r2SCAN+D3(BJ) predicts that Hf4TiS6Se4 in #156 has a unit-cell volume of 342.8 Å³ and a number of formula units Z of 1.
r2SCAN+rVV10 predicts that Tl5VO5 in #1 has a unit-cell volume of 222.5 Å³ and a number of atoms in the cell of 11.
DFT-r2SCAN gives Na3In3Se2S4 in #12 a unit-cell volume of 531.8 Å³ and a number of atoms in the cell of 24.
GFN1-xTB (tight binding) gives Ge7Si in #115 a unit-cell volume of 192.4 Å³, a number of formula units Z of 1 and a volume per atom of 24.05 Å³.
DFT-HSE06 gives strontium carbonate in #40 a unit-cell volume of 289.1 Å³, a number of atoms in the cell of 20 and a volume per atom of 14.45 Å³.
vdW-DF2 gives lead(II) chloride in #11 a unit-cell volume (Z = 2) of 192.8 Å³.
DFT-PBEsol gives CuSiAsS in #160 a unit-cell volume (hexagonal axes, 12 atoms) of 224.7 Å³.
DFT-r2SCAN gives HfMoSn2S8 in #12 a unit-cell volume of 554.7 Å³ and a number of atoms in the cell of 24.
DFT-PBEsol gives lanthanum in #176 a unit-cell volume of 68.93 Å³, a number of atoms in the cell of 2 and a volume per atom of 34.47 Å³.
DFT-PBE gives ordered PbZr0.5Ti0.5O3 in #107 (remark: doubtful) a unit-cell volume of 281.5 Å³ and a number of atoms in the cell of 20.
DFT-PBE predicts that MnFePt2 in Pmmm has a unit-cell volume of 57.04 Å³, a number of formula units Z of 1 and a volume per atom of 14.26 Å³.
DFT-PBEsol predicts that InAlAsSb in #25 has a unit-cell volume of 114.0 Å³, a number of formula units Z of 1 and a volume per atom of 28.50 Å³.
r2SCAN+D3(BJ) predicts that w-indium(III) nitride has a unit-cell volume (4 atoms) of 61.71 Å³.
DFT-r2SCAN gives Na2Li2HfTe4 in #12 a unit-cell volume of 503.6 Å³ and a number of atoms in the cell of 18.
rVV10 predicts that Zr3Ti3Te4 in Amm2 has a unit-cell volume of 491.4 Å³ and a number of atoms in the cell of 20.
DFT-r2SCAN predicts that Ca3Al2N4 in #58 has a unit-cell volume (Z = 2) of 243.7 Å³.
B3LYP predicts that CaFeS2O8 in C2/m has a unit-cell volume of 317.0 Å³ and a number of formula units Z of 2.
DFT-r2SCAN predicts that La2AlGe3 in #44 has a unit-cell volume of 287.3 Å³ and a number of atoms in the cell of 12.
DFT-r2SCAN gives La2CrN3 in #15 a unit-cell volume of 732.0 Å³, a number of formula units Z of 8 and a volume per atom of 15.25 Å³.
DFT-PBEsol predicts that Ga2NAs in P-4m2 has a unit-cell volume (Z = 1) of 65.61 Å³ and a volume per atom of 16.40 Å³.
LAK gives Al2PN in #123 a unit-cell volume of 49.64 Å³, a number of atoms in the cell of 4 and a volume per atom of 12.41 Å³.
DFT-r2SCAN gives MnRu2Ga3 in P4/mmm a unit-cell volume of 82.74 Å³ and a number of atoms in the cell of 6.
DFT-PBE gives ordered CaCd0.5Zn0.5O2 in #8 a unit-cell volume (16 atoms) of 250.3 Å³.
MACE-MPA-0 (machine-learned potential) gives Zr2CrN in P63/mmc a unit-cell volume of 128.1 Å³ and a number of formula units Z of 2.
r2SCAN+U predicts that CoMnO4 in #15 has a unit-cell volume (24 atoms) of 253.4 Å³.
rev-vdW-DF2 predicts that hexagonal GST-147 has a unit-cell volume (Z = 1) of 379.5 Å³ and a volume per atom of 31.62 Å³.
MACE-MPA-0 (machine-learned potential) predicts that Mg2Cd3O5 in #119 has a unit-cell volume of 298.6 Å³ and a number of formula units Z of 2.
DFT-r2SCAN predicts that beta-barium tetraborate has a unit-cell volume (Z = 4) of 426.7 Å³ and a volume per atom of 8.890 Å³.
PBE+D3 gives fcc Ir in Fm-3m a unit-cell volume (4 atoms) of 56.64 Å³.
r2SCAN+rVV10 gives Na2PbI4 in #65 a unit-cell volume (Z = 2) of 523.2 Å³.
PET-OMAD-S (machine-learned potential) gives BaAgSb in #194 a unit-cell volume (6 atoms) of 182.7 Å³.
DFT-r2SCAN predicts that marcasite-type platinum dibismuthide has a unit-cell volume of 161.2 Å³, a number of formula units Z of 2 and a volume per atom of 26.86 Å³.